Computed values

According to r²SCAN+D3(BJ), substitutional As on the Te site (site 1 of 2) in tetragonal Cu₂YLaO₂Te₂ [P4mm, tetragonal] (on 1 of 8 sublattice sites) has a substitution energy of 0.55 eV.